According to r2SCAN, orthorhombic barium disilicide (space group Pnma) has an electron DOS effective mass of 1.2 mₑ, a 300 K effective density of conduction-band states N_C of 3.1e+19 cm^-3, an energy difference between the first and second conduction bands of 0.00 eV, a hole effective mass of 0.67 mₑ, an effective hole mass for density of states calculations of 1.0 mₑ and an effective density of states for holes at room temperature of 2.6e+19 cm^-3.

At the r²SCAN+rVV10 level, In₅Se₆ (space group C2/m) shows a mean Bader basin volume V_Bader of In of 18.8 Å3 and a mean Bader basin volume V_Bader of Se of 30.4 Å3.

At the LDA level, MnCo3Pt2Ni2 (space group P-4m2) shows a net spin moment of 1.1 μ_B/atom.

At the r²SCAN+D3(BJ) level, Ba₂WO₅ (space group Pnma) (+1.2% uniaxial strain along [100]) shows a ⟨ε_∞⟩ of 4.200 and an isotropically averaged refractive index n(λ → ∞) of 2.050.

At the r2SCAN level, K2Re3Se6 (space group C2/c) shows an electron DOS effective mass of 2.2 mₑ, a 300 K effective density of conduction-band states N_C of 8e+19 cm^-3, an energy difference between the first and second conduction bands of 0.18 eV, a hole effective mass of 1.6 mₑ, an effective hole mass for density of states calculations of 2.6 mₑ and an effective density of states for holes at room temperature of 1.1e+20 cm^-3.

According to r²SCAN+U, PbMgNiF6 (space group P-31c) has an effective hole mass parallel to the ab plane of 2.6 mₑ and a c-axis hole effective mass of 1.9 mₑ.

According to r2SCAN, a V_{Mg}[0] center in chalcopyrite magnesium germanium arsenide (Mg-rich) has an energy of formation with atoms fixed at their unrelaxed positions of 3.97 eV.

According to r²SCAN+rVV10, amorphous silicon (mass density 2.262 g cm⁻³) (remark: a learned potential made the glass; this method failed its lab check; its conductivities tend to be low) has a κ_AF at 600 K of 0.937 W/m-K.